Crystal	Space group	Method	Result
CuPdSe (copper palladium selenide)	C2/m	r²SCAN	mean Bader charge on copper atoms 0.34 e; mean Bader charge on palladium atoms 0.00 e; mean Bader charge on selenium atoms -0.34 e
K₂NaMnF₆ (potassium sodium manganese fluoride)	I4/mmm	r2SCAN+U	mean Bader charge on potassium atoms 0.90 e; mean Bader charge on sodium atoms 0.90 e; mean Bader charge on manganese atoms 2.03 e; mean Bader charge on fluorine atoms -0.79 e
CsCaAsS₄	P2₁/m	r2SCAN+rVV10	mean Bader charge on cesium atoms 0.84 e; mean Bader charge on calcium atoms 1.55 e; mean Bader charge on arsenic atoms 1.19 e; mean Bader charge on sulfur atoms -0.90 e
intermetallic Hf₂WGa₂	P4/mbm	r²SCAN	mean Bader charge on hafnium atoms 1.46 e; mean Bader charge on tungsten atoms -0.59 e; mean Bader charge on gallium atoms -1.17 e
Ca₂EuV₂O₈ (calcium europium vanadium oxide)	R-3m	r²SCAN	mean Bader charge on calcium atoms 1.64 e; mean Bader charge on europium atoms 1.77 e; mean Bader charge on vanadium atoms 2.22 e; mean Bader charge on oxygen atoms -1.19 e
Tl₃Pb₂UTe₆ (thallium lead uranium telluride)	C2/m	r2SCAN+rVV10	mean Bader charge on thallium atoms 0.47 e; mean Bader charge on lead atoms 0.77 e; mean Bader charge on uranium atoms 1.72 e; mean Bader charge on tellurium atoms -0.78 e
Tl₂PbHgCl₄ (thallium lead mercury chloride)	C2/m	r2SCAN+rVV10	mean Bader charge on thallium atoms 0.71 e; mean Bader charge on lead atoms 1.32 e; mean Bader charge on mercury atoms 0.04 e; mean Bader charge on chlorine atoms -0.70 e
Ti5Ge2Bi	I4/mcm	r²SCAN	mean Bader charge on titanium atoms 1.01 e; mean Bader charge on germanium atoms -1.68 e; mean Bader charge on bismuth atoms -1.69 e
copper(II) molybdate-III	P-1	r²SCAN	mean Bader charge on copper atoms 1.31 e; mean Bader charge on molybdenum atoms 2.81 e; mean Bader charge on oxygen atoms -1.03 e
TlMnCl3	Pnma	r2SCAN+U+rVV10	mean Bader charge on thallium atoms 0.76 e; mean Bader charge on manganese atoms 1.45 e; mean Bader charge on chlorine atoms -0.74 e
intermetallic Y₂NbCo₂	Immm	r²SCAN	mean Bader charge on yttrium atoms 1.48 e; mean Bader charge on niobium atoms -0.15 e; mean Bader charge on cobalt atoms -1.41 e
intermetallic Hf₂IrPd	C2/m	r²SCAN	mean Bader charge on hafnium atoms 1.71 e; mean Bader charge on iridium atoms -1.96 e; mean Bader charge on palladium atoms -1.45 e